## ordered MgSe0.5Te0.5 in #166, at 2 GPa
DFT-LDA results
V/N: 21.6 Å^3/atom

## (130) ZrMnSr2S5 surface in #36, terminated by 2 S over S
r²SCAN results
energy of occupied surface states above the valence band maximum: 0.46 eV
direction-averaged surface stress (tensile positive): 0.0 N/m

## Li6Ge2O7 in P21/c
r²SCAN results
ΔEf: -2.14 eV atom⁻¹

## PuLa3O6 in #148
r2SCAN+U results
total magnetic moment per atom: 0.50 μB per atom

## PdAgLa2O6 in #2
HSE results
largest magnitude of the magnetisation integrated over one Ag-centred atomic sphere: 0.44 μB
largest magnitude of the magnetisation integrated over one O-centred atomic sphere: 0.13 μB

## hexagonal AuSn(10-11)/orthorhombic Sr2SnS4(100)
r2SCAN+rVV10 results
shortest interatomic distance across the interface: 2.47 Å
interface dipole potential: 1.48 eV

## Sc3SbBi2 in #164, on the lattice of Y3SbBi2
r²SCAN results
mean nearest-neighbor separation: 3.130 Å
average distance from the Sc site to its 6 nearest neighbors: 3.143 Å

## Ga7AsN6 in R3
r²SCAN results
total magnetic moment per atom: 0.00 μB per atom